Calculated properties

NbPt$_{2}$Sn$_{2}$Y (Pmn2$_{1}$) was studied in r2SCAN shifted to the HSE06 gap, where its computed offset of the absorption onset above the band gap equals 0.60 eV, its absorption threshold for vertical transitions at α = 10 μm⁻¹ equals 1.77 eV, its direct absorption coefficient at 589 nm equals 43 per μm and its theoretical maximum power conversion efficiency of a 0.5 μm thick solar cell from direct absorption equals 17.3 %. Within r2SCAN+rVV10, C$_{10}$H$_{14}$LiN$_{5}$O$_{3}$ (P$\bar{1}$) is found to have an elastic stiffness constant C$_{24}$ of -2.6 GPa, an elastic stiffness constant C$_{25}$ of -0.2 GPa, an elastic stiffness constant C$_{26}$ of -1.0 GPa, an elastic stiffness constant C$_{34}$ of -0.5 GPa, an elastic stiffness constant C$_{35}$ of 3.5 GPa and an elastic stiffness constant C$_{36}$ of 1.3 GPa. Within r2SCAN+U+rVV10, (NH$_{4}$)$_{3}$KCu$_{2}$Cl$_{8}$·4H$_{2}$O (P$\bar{4}$) is found to have a Curie temperature of 2.0 K, a magnetic ordering temperature in the mean-field approximation of 2.6 K, a Weiss constant θ of 2.6 K, a magnon bandwidth of 2.4 meV, a spin wave stiffness parameter D$_{sw}$ of 10 meV Å² and a magnetic exchange stiffness (A$_{ex}$) of 0.02 pJ/m. Within DFT-r2SCAN, Hf2SiAs3 (P-4m2) is found to have a ΔH$_{f}$ of -0.8 eV per atom. Within DFT-r2SCAN, In$_{4}$Sn (C2/m) is found to have a lightness in the CIE L*a*b* color space of 95, a CIELAB a* (+ red, − green) of 0.00, a colour coordinate b* of 0.00 and a CIELAB chroma of 1. Cd$_{2}$HO$_{5}$P (P$\bar{1}$) was studied in DFT-r2SCAN, where its mean Bader effective charge Q$_{B}$ of Cd equals 1.39 e, its mean Bader effective charge Q$_{B}$ of H equals 0.61 e, its mean Bader effective charge Q$_{B}$ of P equals 3.86 e and its mean Bader effective charge Q$_{B}$ of O equals -1.45 e. Within DFT-r2SCAN, BaCe$_{2}$CoS$_{5}$ (I4/mcm) (at T = 300 K) is found to have a size of cubic forces relative to harmonic forces in per cent for classical thermal motion of 19, a Γ$_{4ph}$ as a percentage of Γ$_{total}$ for heat-carrying phonons of 16 and a tunnelling contribution as a percentage of thermal conductivity of 20. Within DFT-r2SCAN, Cl$_{2}$Cu$_{2}$O$_{4}$Sr$_{3}$ (I4/mmm) is found to have a Néel temperature of 207 K, a magnetic ordering temperature in the mean-field approximation of 378 K, a Weiss constant θ of -311 K, a magnon bandwidth of 505 meV and a highest magnon speed of 150 km s⁻¹. Within r2SCAN+rVV10 with HSE06 band edges, F-43m SiC(111)B on Fm-3m ZrO2(111) is found to have a valence-band offset (SiC minus ZrO$_{2}$) of 2.01 eV and a conduction-band offset (SiC minus ZrO$_{2}$) of -0.77 eV. When the interface of ZrO2 with SiC (4H) is measured, the conduction band offset is 1.6 eV (ZrO2's edge is the higher). CsUO3Br (P21/m) was studied in DFT-PBEsol (remark: without LO-TO splitting), where its highest Γ-point phonon frequency equals 818 cm^-1. Within DFT-r2SCAN, Hf$_{4}$S$_{8}$Y (R$\bar{3}$m) is found to have a lightness in the CIE L*a*b* color space of 51, a CIELAB a* (+ red, − green) of -1, a colour coordinate b* of -14 and a CIELAB chroma of 14. the CGePb (11$\bar{2}$0) surface (P$\bar{3}$m1) (7.7 Å thick film) was studied in DFT (LDA) (remark: doubtful), where its electronic DOS in a window of about ±0.2 eV centered on the Fermi energy equals 0.513 states/eV per atom.